Simulation summary

Calculations on In3YN4 [R-3m] with PW91 yield a unit cell volume (hexagonal axes) of 328.0 Å³ and a number of formula units Z of 3.
Calculations on Zn2Mg3 [P42/mnm] with r2SCAN meta-GGA yield a volume of the conventional unit cell of 373.6 Å³ and a number of formula units Z of 4.
With r2SCAN meta-GGA, we obtain for In5NP3As [Imm2] a volume of the unit cell of 476.9 Å³ and a number of formula units Z of 2.
Calculations on CoCu8 [I4/mmm] with PET-OMat-S (machine-learned potential) yield a unit cell volume of 210.4 Å³, a number of atoms in the cell of 18 and a volume per atom of 11.69 Å³.
Calculations on GaIn2AlN4 [Cm] with GFN1-xTB (tight binding) yield a unit-cell volume of 236.7 Å³ and a number of formula units Z of 2.
Calculations on ZrAg2Sr2Se4S [Cm] with MS0 yield a cell volume (20 atoms) of 499.3 Å³.
With r2SCAN meta-GGA, we obtain for Cd2SnPbBi4 [I-4] a cell volume (16 atoms) of 624.9 Å³.
With r2SCAN-L, we obtain for CaLa2O4 [Fd-3m] a unit-cell volume of 1037 Å³, a number of atoms in the cell of 56 and a volume per atom of 18.52 Å³.
Calculations on Al2GaN2As [P21] with PET-OMAD-S (machine-learned potential) yield a cell volume V of 165.5 Å³ and a number of formula units Z of 2.
Calculations on Pd5PtCu4 [P2/m] with PET-OMat-S (machine-learned potential) yield a unit cell volume (10 atoms) of 140.9 Å³ and a volume per atom of 14.09 Å³.
With B1WC, we obtain for SnRhNb half-Heusler a unit-cell volume (Z = 4) of 227.7 Å³.
With r2SCAN meta-GGA, we obtain for La8NiIn3 [P63mc] a volume of the unit cell (24 atoms) of 749.0 Å³ and a volume per atom of 31.21 Å³.
Calculations on Pd2Ti2GeSi [R3m] with r2SCAN meta-GGA yield a conventional cell volume (hexagonal axes) of 609.9 Å³, a number of atoms in the cell of 36 and a volume per atom of 16.94 Å³.
Calculations on HgCd5O6 [C2/m] with r2SCAN meta-GGA yield a conventional cell volume of 321.9 Å³ and a number of atoms in the cell of 24.
With r2SCAN+rVV10, we obtain for AuLa2Te [Cmcm] a cell volume (16 atoms) of 490.9 Å³.
With DFT (PBE), we obtain for Nd2CuO4 [I4/mmm] a volume of the unit cell (14 atoms) of 182.5 Å³.